With r2SCAN+rVV10, we obtain for BiNd2N in P4/nmm a volume of 25.9 Å³/atom.